Calculations on LiYS2 (R-3m) with PET-OMAD-S (machine-learned potential) yield an elastic Debye temperature of 370.9 K. Calculations on ZnHgMgTe₃ (P3m1) with GGA-PBEsol yield an elastic Debye temperature of 168.3 K. With GGA-PBEsol, we obtain for K₂BrF (P4/mmm) an elastic Debye temperature of 219.2 K. Calculations on GeSi3 (P3m1) with GGA-PBEsol yield an elastic Debye temperature of 517.9 K. With GGA-PBEsol, we obtain for MgYGe (P6₃/mmc) an elastic Debye temperature of 368.2 K. Calculations on ordered Mg₀.₅Cd₀.₅Te (P4̄m2) with GGA-PBEsol yield an elastic Debye temperature of 168.2 K. Calculations on wurtzite indium phosphide with GGA-PBEsol yield an elastic Debye temperature of 291.0 K. In experiments on InP (F-43m), the Debye temperature is 422 K (300 K, calorimetric). Calculations on YC₂ (yttrium dicarbide) (P6/mmm) with GGA-PBEsol yield an elastic Debye temperature of 652.2 K. Calculations on wurtzite cadmium selenide (pressurized to 1 GPa) with GGA-PBEsol yield an elastic Debye temperature of 173.9 K. In experiments on CdSe (P63mc) at ambient pressure, the Debye temperature is 181 K. Calculations on ordered Na₀.₇₅Li₀.₂₅Br (Pm3̄m) with PET-OMAD-S (machine-learned potential) yield an elastic Debye temperature of 227.2 K. With DFT-LDA, we obtain for InB₂N₃ (P3m1) an elastic Debye temperature of 744.7 K. With GGA-PBEsol, we obtain for Al₂CuIr (P4/mmm) an elastic Debye temperature of 408.9 K.